r²SCAN+rVV10 gives melt-quenched amorphous Ge–Sb–Te–S (24 at.% Ge, 36 at.% Sb, 26 at.% Te and 14 at.% S) (remark: a learned potential made the glass) an optical dielectric constant of 19.3 and a static permittivity ε_s of 32.6.

r²SCAN+rVV10 predicts that melt-quenched amorphous silicon lanthanum zirconium oxynitride (Si0.52La0.29Zr0.19O1.026N0.553) (remark: a learned potential made the glass) has an optical dielectric constant of 4.09 and a static permittivity ε_s of 15.6.

r²SCAN+rVV10 gives amorphous Si66Ca34 oxide (remark: a learned potential made the glass) an optical dielectric constant of 2.53 and a static permittivity ε_s of 7.96.

r²SCAN+rVV10 predicts that melt-quenched amorphous Sb–Se (47 at.% Sb and 53 at.% Se) (remark: a learned potential made the glass) has an optical dielectric constant of 12.3 and a static permittivity ε_s of 33.8.

r²SCAN+rVV10 gives melt-quenched amorphous Ge–Se–S (23 at.% Ge, 46 at.% Se and 31 at.% S) (remark: a learned potential made the glass) an optical dielectric constant of 5.48 and a static permittivity ε_s of 6.91.

r²SCAN+rVV10 gives melt-quenched amorphous aluminum hafnium scandium oxynitride (Al0.5Hf0.39Sc0.11O0.727N0.645) (remark: a learned potential made the glass) an optical dielectric constant of 4.76 and a static permittivity ε_s of 17.8.

r²SCAN+rVV10 gives amorphous Al71Si16Ba8Sr5 oxide (remark: a learned potential made the glass) an optical dielectric constant of 2.70 and a static permittivity ε_s of 8.51.

r²SCAN+rVV10 predicts that melt-quenched amorphous Ge–As–Sb–Se (26 at.% Ge, 17 at.% As, 13 at.% Sb and 44 at.% Se) (remark: a learned potential made the glass) has an optical dielectric constant of 11.0 and a static permittivity ε_s of 19.7.

r²SCAN+rVV10 gives amorphous Sn70Si21Ga9 oxide (remark: a learned potential made the glass) an optical dielectric constant of 3.68 and a static permittivity ε_s of 12.3.

r²SCAN+rVV10 gives melt-quenched amorphous Zr0.46Hf0.24Ti0.16Lu0.14Ox (remark: a learned potential made the glass) an optical dielectric constant of 4.58 and a static permittivity ε_s of 20.8.

r²SCAN+rVV10 gives amorphous Sb23Ge14Se63 (remark: a learned potential made the glass) an optical dielectric constant of 8.28 and a static permittivity ε_s of 17.5.

r²SCAN+rVV10 gives melt-quenched amorphous Sn0.55Si0.28In0.17Ox (remark: a learned potential made the glass) an optical dielectric constant of 3.64 and a static permittivity ε_s of 12.4.